formula  symmetry  case  theory  remark  result
Pb2Fe2OS2F2  I4/mmm, tetragonal  -3% biaxial (001) strain at constant perpendicular cell length  DFT (LDA)  -  average DOS within approximately ±0.2 eV of the Fermi level 0.639 states/eV per atom; DOS spin polarization near EF -29.51 %; max. atomic spin moment ms 2.803 μB
LiTaO3 (lithium metatantalate)  P2_13, cubic  -  DFT-r2SCAN  -  me* 3.10 m_e
NaPuVBr6  P-31c, trigonal  -  r2SCAN+U+rVV10  -  valence-band separation Ev1 − Ev2 within the VBM spin channel 0.00 eV; energy offset to the valence-band maximum of the other spin channel 1.68 eV
ThNBr  P4/nmm  Tm on Th's site, in the growth that favours it most  r2SCAN+rVV10 with HSE06 band edges  -  formation energy E_f of the defect with charge +3 for a Fermi level at the top of the valence band -1.11 eV; formation energy E_f of the defect with charge +1 for a Fermi level at the top of the valence band 1.56 eV; formation energy E_f of the defect with charge -1 for a Fermi level at the top of the valence band 2.44 eV
Ti2MnCo3  Cmmm  -  DFT-r2SCAN  -  second-order elastic constant C44 114 GPa; second-order elastic constant C55 115 GPa; second-order elastic constant C66 86.3 GPa
InAl31Si16Te16  P2, monoclinic  -  HSEsol  -  theoretical Eg 1.5 eV
Zn2As2O7  P-1  -  DFT-HSE06  -  strong-absorption onset (α = 10 μm⁻¹) 5.626 eV; R(589 nm) 8.346 %; 589 nm refractive index 1.812; k at 589 nm 0.000; 193 nm refractive index 2.154; k at 193 nm 0.300
Li2MnCr3O8  C2/m, monoclinic  -  r2SCAN+U  -  minimum Mn–O interatomic distance 1.91 Å; minimum Cr–O interatomic distance 1.92 Å; minimum Li–O interatomic distance 1.94 Å
Sr3(AsO4)2  R-3m  holes  HSE06 + SOC  -  Seebeck coefficient at 300 K and a carrier concentration of 1e+18 cm⁻³ 719 μV K⁻¹; Seebeck coefficient at 300 K and a carrier concentration of 1e+19 cm⁻³ 521 μV K⁻¹; Seebeck coefficient at 300 K and a carrier concentration of 1e+20 cm⁻³ 326 μV K⁻¹; Seebeck coefficient at 300 K and a carrier concentration of 1e+21 cm⁻³ 152 μV K⁻¹
AgBS2  R3c  P on S's site, site 18b at 0.13 0.02 0.12  r2SCAN with HSE06 band edges  further charges may be stable  ε(0/1-) − Ev 0.74 eV; Ec − ε(0/1-) 2.29 eV
NiAlON  P4/nmm, tetragonal  -  DFT-r2SCAN  -  optical dielectric constant (real part, 633 nm) 8.2; Im(ε) at 633 nm 7.7
MnAsS4  C2/m, monoclinic  temp. 300 K  r2SCAN+rVV10  -  v_median of heat carriers along the axis of largest κ 3.1 km/s; median relaxation time of heat-carrying phonons along the highest-κ direction 13 ps